Computed values

r2SCAN run on CoMn₂O₆ (space group C2/m, No. 12) (remark: not the ground state) finished: net spin moment = 0.78 μ_B/atom
r2SCAN run on Ir₁₂Cr₃V (space group P4/mmm, No. 123) finished: net spin moment = 0.27 μ_B/atom
r2SCAN+rVV10 run on Pd₁₀Mn(001) surface (space group C2/m, No. 12), 11.8-Å-thick slab finished: net spin moment = 0.70 μ_B/atom
r2SCAN+U run on Ce₅C₂Br₉ (space group Pnma, No. 62) finished: net spin moment = 0.00 μ_B/atom